formula & space group & functional & remark & result \\
\hline
Ba2BiNbO6 & P4/mmm & MACE-MPA-0 (machine-learned potential) & - & conventional cell volume (10 atoms) 163.8 Å³; volume per atom 16.38 Å³ \\
CuZn$_2$GaSe$_4$ & R3m, #160 & MACE-MPA-0 (machine-learned potential) & - & conventional cell volume (hexagonal axes, Z = 3) 568.9 Å³ \\
In4AlAs5 & R3m & DFT-HSE06 & - & conventional cell volume (hexagonal axes, 30 atoms) 819.6 Å³ \\
Ga$_2$NP & P3m1, #156 & DFT-PBE & - & conventional cell volume (4 atoms) 64.56 Å³ \\
TaMoCr$_2$C$_2$ & Pm, #6 & DFT-PBEsol & - & conventional cell volume (6 atoms) 67.60 Å³; volume per atom 11.27 Å³ \\
Ge$_4$SeS$_3$ & Pm-3m, #221 & DFT (LDA) & - & conventional cell volume (8 atoms) 153.4 Å³; volume per atom 19.18 Å³ \\
Zr$_3$V$_2$NbN$_6$ & P3m1, #156 & MACE-MPA-0 (machine-learned potential) & - & conventional cell volume 130.5 Å³; number of atoms in the cell 12 \\
BaScB$_2$O$_6$ & R-3, #148 & MACE-MPA-0 (machine-learned potential) & - & conventional cell volume (hexagonal axes) 406.4 Å³; number of atoms in the cell 30 \\
Ge$_5$Se$_7$ & C2/m, #12 & DFT-PBEsol & - & conventional cell volume 527.3 Å³; number of formula units Z 2 \\
Cu$_2$CdCl$_4$ & P-42m, #111 & PET-OMAD-S (machine-learned potential) & - & conventional cell volume (Z = 1) 158.8 Å³ \\
SnGeS$_2$Se$_2$ & Pm, #6 & DFT (LDA) & - & conventional cell volume 132.2 Å³; number of formula units Z 1 \\
CdZn$_2$Te$_3$ & P3m1, #156 & MACE-MPA-0 (machine-learned potential) & - & conventional cell volume (Z = 2) 384.7 Å³ \\
Ag$_3$Co$_4$Si$_4$ & I-43m, #217 & MACE-MPA-0 (machine-learned potential) & - & conventional cell volume (22 atoms) 322.3 Å³ \\
RhInSb2 & P1 & r2SCAN+rVV10 & - & conventional cell volume (80 atoms) 1948 Å³ \\
Sr$_2$AlAsO$_6$ & Fm-3m, #225 & DFT-r2SCAN & - & conventional cell volume 429.2 Å³; number of atoms in the cell 40 \\
Zr3C2O2 & R-3m & DFT-r2SCAN & - & conventional cell volume (hexagonal axes) 260.0 Å³; number of atoms in the cell 21 \\
columbite TiO$_2$ & - & vdW-DF-C09 & - & conventional cell volume (12 atoms) 122.3 Å³ \\
SrTaIr2Al & I-4m2 & LAK & - & conventional cell volume 206.5 Å³; number of formula units Z 2; volume per atom 20.65 Å³ \\
CsHo2Te3 & P-6m2 & DFT-r2SCAN & - & conventional cell volume (Z = 1) 213.8 Å³; volume per atom 35.64 Å³ \\
Li$_5$Ga$_2$ & R-3m, #166 & DFT-r2SCAN & - & conventional cell volume (hexagonal axes) 328.0 Å³; number of atoms in the cell 21 \\
CoZr$_4$N$_5$ & I4/m, #87 & PET-OMat-S (machine-learned potential) & not the ground state & conventional cell volume (Z = 2) 234.8 Å³ \\
W$_2$O$_3$S$_3$ & Cmm2, #35 & PBE+D3(BJ) & - & conventional cell volume 359.2 Å³; number of atoms in the cell 16; volume per atom 22.45 Å³ \\
cubic TaC & - & DFT-PBE & - & conventional cell volume (Z = 4) 89.65 Å³ \\
FeAs$_2$P$_2$ & C2/c, #15 & DFT-PBE & - & conventional cell volume 333.4 Å³; number of formula units Z 4 \\
WO$_3$ & Cmcm, #63 & r2SCAN+rVV10 & - & conventional cell volume (32 atoms) 432.3 Å³; volume per atom 13.51 Å³ \\
GeO$_2$ & Fm-3m, #225 & DFT-r2SCAN & - & conventional cell volume (12 atoms) 107.1 Å³; volume per atom 8.928 Å³ \\
VTe & R-3m, #166 & r2SCAN+rVV10 & - & conventional cell volume (hexagonal axes) 139.2 Å³; number of formula units Z 3 \\
Al$_2$SiSe & I-42d, #122 & r2SCAN-L & - & conventional cell volume (16 atoms) 371.8 Å³ \\
Cs$_2$LiAsI$_6$ & Fm-3m, #225 & r2SCAN+rVV10 & - & conventional cell volume 1566 Å³; number of formula units Z 4; volume per atom 39.15 Å³ \\
Ga$_8$SeS$_7$ & Cm, #8 & rev-vdW-DF2 & - & conventional cell volume 708.4 Å³; number of atoms in the cell 32 \\
Lu$_6$TeO$_{12}$ & R-3, #148 & DFT-PBEsol & - & conventional cell volume (hexagonal axes) 724.6 Å³; number of formula units Z 3; volume per atom 12.71 Å³ \\
Na4TlI5 & Immm & DFT-PBEsol & - & conventional cell volume (20 atoms) 694.9 Å³ \\